When LiTiO(PO4) (space group Pnma) is calculated with r2SCAN, the S_vib at 50 K is 4.0 J/(mol K), the S_vib at 100 K is 22.4 J/(mol K), the S_vib at 200 K is 73.6 J/(mol K), the S_vib at 298 K is 120.0 J/(mol K), the S_vib at 600 K is 228.8 J/(mol K) and the S_vib at 1000 K is 322.4 J/(mol K).

We ran r2SCAN on MoCuP2 (space group P63/mmc) and found that its energy above the convex hull is 91 meV per atom, its crystal binding energy relative to isolated atoms is 4.42 eV/atom, its Fermi-level density of states is 0.33 per eV per atom, its Sommerfeld parameter γ from the bare DOS at E_F is 3.08 mJ/(mol K²) and its calculated density is 6.37 g/cc.

We ran PBEsol+DMFT on orthorhombic TaRh2(001) (space group Cmcm, orthorhombic) (9.7 Å thin film) and found that its Sommerfeld coefficient γ is 5.112 mJ/(mol K²).

When tetragonal Ta4Ti3W (space group P4/mmm, tetragonal) is calculated with PBEsol+DMFT, the Sommerfeld coefficient γ is 39.184 mJ/(mol K²).

When monoclinic Rb2SrP2O7 (space group C2/c, monoclinic) is calculated with r2SCAN, the S_vib at 50 K is 40 J/(mol K), the S_vib at 100 K is 107 J/(mol K), the S_vib at 200 K is 212 J/(mol K), the S_vib at 298 K is 290 J/(mol K), the S_vib at 600 K is 460 J/(mol K) and the S_vib at 1000 K is 600 J/(mol K).

When EuLu2Se3 (space group P-3m1) is calculated with r2SCAN, the energy above the convex hull is 18 meV per atom, the crystal binding energy relative to isolated atoms is 5.04 eV/atom, the Fermi-level density of states is 0.36 per eV per atom, the Sommerfeld parameter γ from the bare DOS at E_F is 5.04 mJ/(mol K²) and the calculated density is 8.56 g/cc.

When Mg6IrGa2 (space group P-62m) is calculated with r2SCAN, the energy above the convex hull is 36 meV per atom, the crystal binding energy relative to isolated atoms is 2.81 eV/atom, the Fermi-level density of states is 0.26 per eV per atom, the Sommerfeld parameter γ from the bare DOS at E_F is 5.58 mJ/(mol K²), the calculated density is 4.71 g/cc and the formation energy with SOC is -0.241 eV/atom.

We ran PBEsol+DMFT on tetragonal MgPtPd2 (space group P4/mmm, tetragonal) and found that its Sommerfeld coefficient γ is 7.256 mJ/(mol K²).

When tetragonal PrNi2Si2 (space group I4/mmm, tetragonal) (element: Ni) is calculated with r2SCAN, harmonic, the r2SCAN ratio of the top to the bottom of the first phonon gap (1 if gapless) is 1.48, the zero-point energy E_ZP from r2SCAN phonons is 39.0 meV per atom, the vibrational entropy S_vib at 298 K (r2SCAN) is 144.0 J/(mol K), the centroid of the Ni-projected phonon DOS calculated with r2SCAN is 167 cm-1, the mean force constant of Ni (r2SCAN) is 113 N/m and the single-axis r.m.s. atomic displacement √⟨u²⟩ of Ni at T = 0 K (r2SCAN meta-GGA) is 0.0447 angstrom.

When hexagonal FeIr3 (space group P6_3/mmc, hexagonal) (using the WIr3 cell parameters) is calculated with PBEsol+DMFT, the Sommerfeld coefficient γ is 29.856 mJ/(mol K²).

When Sr3Pd2Ag7 (space group R-3m) is calculated with r2SCAN, the energy above the convex hull is 55 meV per atom, the crystal binding energy relative to isolated atoms is 3.08 eV/atom, the Fermi-level density of states is 0.44 per eV per atom, the Sommerfeld parameter γ from the bare DOS at E_F is 12.4 mJ/(mol K²) and the calculated density is 7.78 g/cc.

We ran r2SCAN+rVV10 on a-In23.8Ga10.1Sn5.1O61 (remark: a learned potential made the glass) and found that its vibrational entropy S_vib at 300 K is 2.55 k_B per atom and its zero-point energy per atom is 64.1 meV per atom.